Computed values

Within r2SCAN+rVV10, BaSrMgS₃ in Pnma is found to have a conventional cell volume (Z = 4) of 621.6 Å³.

ScSeF in C2/m was studied in rev-vdW-DF2, where its conventional cell volume (Z = 4) equals 215.3 Å³ and its volume per atom equals 17.95 Å³.

Sr₂CuGa₃ in P6/mmm was studied in DFT (r2SCAN), where its conventional cell volume (Z = 2) equals 300.0 Å³.

Ge₂Bi₂S₅ in R3m was studied in r2SCAN+rVV10, where its conventional cell volume (hexagonal axes, 27 atoms) equals 646.3 Å³.

Within DFT (r2SCAN), In4AlP2Sb3 in Imm2 is found to have a conventional cell volume of 598.9 Å³, a number of formula units Z of 2 and a volume per atom of 29.94 Å³.

Within r2SCAN+U, K₄LaNp₃O₁₂ in C2/m is found to have a conventional cell volume (Z = 2) of 648.4 Å³ and a volume per atom of 16.21 Å³.

Within HSE06+D3, Cr₃B₄ in Immm is found to have a conventional cell volume of 114.4 Å³ and a number of formula units Z of 2.

InBi in P63/mmc was studied in DFT-LDA, where its conventional cell volume (Z = 2) equals 118.0 Å³.

GaSbTe₃ in C2/m was studied in PBE+D3(BJ), where its conventional cell volume (Z = 4) equals 576.8 Å³ and its volume per atom equals 28.84 Å³.

Within hybrid DFT (HSE06), Rb4IrO4 in C2/m is found to have a conventional cell volume of 394.6 Å³, a number of atoms in the cell of 18 and a volume per atom of 21.92 Å³.

Within hybrid DFT (HSE06), ordered Ge₀.₇₅Si₀.₂₅O₂ in P3₂21 is found to have a conventional cell volume of 496.1 Å³, a number of atoms in the cell of 36 and a volume per atom of 13.78 Å³.

Within DFT (PBEsol), Mg₃Zn₄S₅Se₂ in R3m is found to have a conventional cell volume (hexagonal axes, Z = 3) of 902.1 Å³ and a volume per atom of 21.48 Å³.

Within r2SCAN+rVV10, Sr₂CaSe₃ in Immm is found to have a conventional cell volume of 346.6 Å³ and a number of atoms in the cell of 12.

LaNi4Ru in Cmmm was studied in DFT (r2SCAN), where its conventional cell volume (Z = 2) equals 179.4 Å³ and its volume per atom equals 14.95 Å³.

rock-salt LaTe in Fm-3m was studied in r2SCAN+rVV10, where its conventional cell volume (8 atoms) equals 269.8 Å³.

Within DFT (r2SCAN), ZnN₆ in C2 is found to have a conventional cell volume of 390.4 Å³ and a number of atoms in the cell of 28.

Within DFT (r2SCAN), Pt₂Ag₅Au₅ in Pmmm is found to have a conventional cell volume (Z = 1) of 203.8 Å³.

Within r2SCAN+U+rVV10, Cu₂BCl₆ in Ibam is found to have a conventional cell volume of 836.6 Å³, a number of atoms in the cell of 36 and a volume per atom of 23.24 Å³.

Within PBE+U, TlCrO₃ in Pnma is found to have a conventional cell volume (20 atoms) of 233.0 Å³.

Within DFT (PBEsol), Sr₂SbI in R-3m is found to have a conventional cell volume (hexagonal axes, 12 atoms) of 459.9 Å³.

Within SevenNet-0 (machine-learned potential), Cu₈Ge in I4/mmm is found to have a conventional cell volume (18 atoms) of 221.3 Å³ and a volume per atom of 12.29 Å³.

MoW₃Co₈ in P-4m2 was studied in DFT (PBEsol), where its conventional cell volume equals 139.4 Å³, its number of formula units Z equals 1 and its volume per atom equals 11.61 Å³.

SnGeSe4 in P-3m1 was studied in PBE+D3(BJ), where its conventional cell volume equals 142.5 Å³ and its number of formula units Z equals 1.

Si₃Ge₅ in Pm was studied in DFT (PBEsol), where its conventional cell volume equals 348.3 Å³ and its number of formula units Z equals 2.